DFT results

CoFeCl4 (P-42c) by r2SCAN+U+rVV10 → VBM offset between the two spin channels 0.66 eV, spin splitting between the conduction band edges 0.27 eV
K2UBr6 (P-31m) by r2SCAN+rVV10 → VBM offset between the two spin channels 1.57 eV, spin splitting between the conduction band edges 0.88 eV
C₁₂H₁₂CoN₁₀O₂S₂ (P2₁/c) by r2SCAN+rVV10 → VBM offset between the two spin channels 0.68 eV, spin splitting between the conduction band edges 0.01 eV
rubidium plutonium fluoride Rb₃PuF₆ (P2₁/c) by r2SCAN+U → VBM offset between the two spin channels 4.39 eV, spin splitting between the conduction band edges 0.15 eV
UPCl₁₀ (P1̄) by r2SCAN+rVV10 → VBM offset between the two spin channels 1.13 eV, spin splitting between the conduction band edges 0.29 eV
Na2CoV2O4F6·2H2O (P21/c) by r2SCAN+U → VBM offset between the two spin channels 0.38 eV, spin splitting between the conduction band edges 0.02 eV
ytterbium manganese fluoride YbMnF₅ (C2/c) by r2SCAN+U → VBM offset between the two spin channels 1.56 eV, spin splitting between the conduction band edges 3.87 eV
C₁₄H₃₀CoN₂O₁₆ (P1̄) by r2SCAN+U+rVV10 → VBM offset between the two spin channels 0.08 eV, spin splitting between the conduction band edges 0.03 eV